Computed values

Calculations on Mg2Zn5Ga3 (Ibam) with DFT-r2SCAN yield an interband contribution to ε_2 at 3 eV of 19 and an interband contribution to ε_2 at 5 eV of 3.1.